| formula | symmetry | case | method | remark | result | measured |
|---|---|---|---|---|---|---|
| SrCaNF | R3m, no. 160 | Li substitutional on Sr (LiSr) | r2SCAN with HSE06 band edges | further charges may be stable | transition level ε(-/0) measured from the VBM 0.79 eV; transition level ε(-/0) measured down from the CBM 2.06 eV | - |
| AuScSe₂ | R3̄m, no. 166 | - | r2SCAN | - | formation energy -1.19 eV per atom | - |
| CoAuAg₄Sn₆ | P3̄m1, no. 164 | on the lattice of CoAuCu4Sn6 | PBEsol | - | DOS near E_F (about ±0.4 eV) 0.390 states/eV per atom | - |
| La₅Mg₄In | P4/mmm, no. 123 | - | r2SCAN | - | EFG V_zz (In) -7.01 ×10²¹ V/m²; quadrupole asymmetry parameter for indium 0.00; magnitude of e²qQ/h at the In site 131 MHz; highest-frequency In NQR line 21.8 MHz | - |
| MnNbCl₆ | C2/c, no. 15 | - | r2SCAN+U+rVV10 shifted to the HSE06 gap | - | calculated energy difference ΔE (absorption onset minus band gap) 0.06 eV; photon energy hν at the 10 per micron onset of direct absorption 1.75 eV; α_direct at λ = 589 nm 0.17 per μm; theoretical maximum power conversion efficiency of a 0.5 μm thick solar cell from direct absorption 13.7 % | - |
| Ba₆Ag₅Ga | Immm, no. 71 | - | r2SCAN | - | ε_1 at 633 nm 1.4; absorptive part ε_2 of the complex permittivity for 633 nm light 5.8 | - |
| scheelite-type PbMoO₄ | - | - | r2SCAN+rVV10 | - | static relative permittivity 24.1 | static permittivity = 40.6 (along c, 297.5 K) |
| La2Ni4GaSb3 | P-4m2 | - | r2SCAN | - | reflectance at a wavelength of 450 nm 39 %; reflectance at a wavelength of 550 nm 46 %; reflectance at a wavelength of 633 nm 45 %; reflectance at a wavelength of 650 nm 44 % | - |
| Tl2CuNiCl6 | I4/mmm | - | r2SCAN+U | - | magnetization 0.050 T | - |
| Mn₂NbTe₃ | P2₁/m, no. 11 | - | r2SCAN+rVV10 shifted to the HSE06 gap | - | static index of refraction (electronic only) 3.39; ion-clamped dielectric constant 11.5; refractive index at a wavelength of 589 nm 4.01; Δn(λ → ∞) 0.881; refractive-index anisotropy at 589 nm 1.549; photon energy hν at the 1 per micron onset of direct absorption 1.50 eV | - |
| tetradymite-type Bi2Te2Se | R-3m | neutral Te vacancy, Te-rich | r2SCAN+rVV10 | - | defect formation enthalpy ΔH_f 1.81 eV | - |
| Ni₂NbSi | Pmn2₁, no. 31 | - | r2SCAN | - | energy relative to the most stable decomposition products 79 meV per atom; electronic density of states at the Fermi level N(E_F) 0.65 per eV per atom | - |
| Ti6ZnBi2 | P-62m | - | r2SCAN | - | formation energy -0.19 eV per atom | - |
| Lu2Cu2O5 | Pna21 | - | r2SCAN | - | rms vibrational amplitude of O in the a direction at 298 K 0.074 Å; rms displacement u_rms of O along [010] at T = 298 K 0.084 Å; 298 K rms displacement ⟨u_c²⟩^(1/2) of oxygen atoms 0.075 Å | - |
| stannite Ag₂CdGeSe₄ | - | - | HSE06 | - | calculated energy gap 0.87 eV | - |
| Mn₃Si₂Te₆ | P3̄1c, no. 163 | - | r2SCAN+rVV10 | - | valence band effective density of states N_v at room temperature 1.1e+19 per cm³; valence-band separation E_v1 − E_v2 within the VBM spin channel 0.00 eV; absolute energy difference between the majority- and minority-spin VBMs 0.59 eV | - |